First-principles data

monoclinic HfO2 (space group P21/c), N on O's site next to Si on Hf's site
functional: PBE0
binding energy of the complex (N_O•• + Si_Hf× ⇌ (N_O–Si_Hf)••, > 0 is attractive): 1.88 eV
binding energy of the complex (N_O′ + Si_Hf× ⇌ (N_O–Si_Hf)′, > 0 is attractive): 0.51 eV